Pt₁₅AlSn₄ (P4/mmm, #123); DFT (r2SCAN); product of resistivity and electron mean free path along the least favourable axis: 145 ×10⁻¹⁶ Ω m²
BaPt4As6 (C2/c); DFT (r2SCAN); elastic shear modulus: 62.0 GPa; Young's modulus (Y): 159 GPa; Poisson ratio: 0.29; density: 10.3 g/cc; bulk modulus (K): 124 GPa; universal anisotropic index: 0.62
cubic GaAs(110)/tetragonal CdSnP₂(110); r2SCAN+rVV10 with HSE06 band edges (remark: not checked against measurements); hole barrier from GaAs into CdSnP₂: 0.35 eV; electron barrier from CdSnP₂ into GaAs: 0.46 eV
scheelite-type HfGeO₄(001)/monoclinic HfZrO₄(001) [ferroelectric hafnia (100)] interface; r2SCAN+rVV10; ideal work of separation (W_sep): 3.38 J m⁻²; shortest nearest-neighbor distance across the interface: 2.11 Å; dipole potential step across the interface: -0.33 eV